CrNiIr₂ (space group I4/mmm, no. 139)
functional: r2SCAN
bare Drude plasma energy: 5.82 eV
lowest principal unscreened plasma frequency: 5.41 eV
localized surface plasmon resonance quality factor −ε_1/ε_2 at 633 nm: 0.13
solar absorptivity of the opaque material: 30 %
T_vis of a 10 nm film: 12 %
hyperbolic bandwidth: 0.00 eV

CoC₂O₄·4H₂O (space group P-1, no. 2)
functional: r2SCAN+U+rVV10
G-modulus: 12.2 GPa
elastic modulus (E): 31.6 GPa
transverse contraction ratio: 0.29
mass per unit volume: 2.17 g/cc
inverse volume compressibility: 18.2 GPa
universal anisotropy factor A_U: 5.1

LaMg15 (space group P-6m2)
functional: r2SCAN
real part of the dielectric constant at a wavelength of 633 nm: -26
Im(ε) at 633 nm: 16

defect chalcopyrite HgGa₂Se₄ (space group I-4, no. 82)
functional: HSE06 with spin–orbit coupling
σ_aa/τ at zero doping and T = 900 K: 8.1e-05 ×10¹⁸ per Ω m s
undoped conductivity σ along lattice vector c divided by scattering time τ at 900 K: 5.2e-05 ×10¹⁸ per Ω m s

Zr₃Fe₂Cu₂P₄ (space group P-3m1, no. 164)
functional: r2SCAN
density of states at the Fermi energy: 0.37 per eV per atom

(H3O)Ag(HSO4)2 (space group P21/c)
functional: r2SCAN+rVV10
energy above the ground-state hull: 1 meV atom⁻¹
crystal binding energy relative to isolated atoms: 3.92 eV per atom
mass per unit volume: 3.09 g/cc

LaNdCu₂O₂Te₂ (space group P4mm, no. 99)
functional: r2SCAN
remark: 4f levels left out
energy above the ground-state hull: 17 meV atom⁻¹
mass per unit volume: 7.18 g/cc
formation energy per atom including spin-orbit coupling: -2.024 eV per atom

Sc₆PdPt₅ (space group Cmmm, no. 65)
functional: r2SCAN
elastic stiffness constant C11: 211 GPa
elastic stiffness constant C12: 102 GPa
elastic stiffness constant C13: 124 GPa
elastic stiffness constant C22: 200 GPa
elastic stiffness constant C23: 123 GPa
elastic stiffness constant C33: 189 GPa

tetragonal scheelite BiVO4 (space group I41/a), (001) surface
functional: r2SCAN
γ_surf: 0.4 J/m2

NdPdGe₂ (space group Cmcm, no. 63)
functional: r2SCAN
mean atoms-in-molecules (AIM) charge on Nd: 1.59 e
mean atoms-in-molecules (AIM) charge on Pd: -0.87 e
mean atoms-in-molecules (AIM) charge on Ge: -0.36 e

RhSbP (space group P2₁/c, no. 14), Ge-on-P substitution, Δμ at the growth limit of lowest defect ΔH_f
functional: r2SCAN with HSE06 band edges
defect formation enthalpy with the Fermi energy at midgap: 0.37 eV

Li₄CaP₂ (space group R-3m, no. 166)
functional: r2SCAN
electron effective mass m*: 0.47 m_0